Calculated properties

| Crystal | Space group | System | Theory | Remark | Surface energy [J/m²] |
|---|---|---|---|---|---|
| Pd-Au-Cd compound Pd₄Au₄Cd | #139 | (3 0 1) facet | DFT (r2SCAN) | - | 1.16 |
| nickel iridium silicide (NiIrSi) | #216 | (2 1 0) facet, spin-paired calculation | DFT (r2SCAN) | - | 2.21 |
| titanium silicide (Ti₂Si) | #140 | (3 2 1) facet | DFT (r2SCAN) | - | 2.52 |
| nickel silicide (Ni₅Si) | #65 | (0 1 0) facet | DFT (r2SCAN) | - | 2.40 |
| Ca-Pd-Ag compound Ca₃Pd₂Ag | #123 | (1 1 0) facet, 7.5 Å slab | DFT-PBEsol | - | 0.78 |
| Au-In-Bi compound AuInBi | #156 | (112̄0) facet, 9.4 Å slab | DFT-PBEsol | - | 0.60 |
| magnesium carbide (MgC₂) | #136 | (1 0 0) facet, 11.8 Å slab | hybrid DFT (HSE06) | - | 1.12 |
| Y3SiS2 | Immm | (011) surface, ending in half a plane of Y over S, Y and Si | DFT (r2SCAN) | - | 1.29 |
| SbBr₄ | #215 | (3 1 0) facet | r²SCAN+rVV10 | perhaps lowered by a distortion | 0.04 |
| stillwellite-type BaBAsO₅ | - | (112̄0) facet | DFT (r2SCAN) | - | 0.57 |
| Ti-Ta compound TiTa₂ | #164 | (213̄0) facet | r²SCAN+rVV10 | - | 2.73 |
| defect chalcopyrite Ga₂CdTe₄ | - | (1 0 1) facet | r²SCAN+rVV10 | may be polar | 0.54 |